Formula  Symmetry  Functional  Remark  Result
amorphous Ge38Se54S8  -  r²SCAN+rVV10  a learned potential made the glass  phonon heat capacity C_v(100 K) in the harmonic approximation 0.225 J g⁻¹ K⁻¹; phonon heat capacity C_v(150 K) in the harmonic approximation 0.274 J g⁻¹ K⁻¹; phonon heat capacity C_v(200 K) in the harmonic approximation 0.299 J g⁻¹ K⁻¹; phonon heat capacity C_v(250 K) in the harmonic approximation 0.313 J g⁻¹ K⁻¹; phonon heat capacity C_v(300 K) in the harmonic approximation 0.321 J g⁻¹ K⁻¹; phonon heat capacity C_v(400 K) in the harmonic approximation 0.330 J g⁻¹ K⁻¹
monoclinic CrAgP2Se6  C2  r²SCAN+rVV10  -  vib. free energy (50 K) 34 meV atom⁻¹; vib. free energy (100 K) 29 meV atom⁻¹; vib. free energy (298 K) -24 meV atom⁻¹; vib. free energy (600 K) -163 meV atom⁻¹; vib. free energy (1000 K) -406 meV atom⁻¹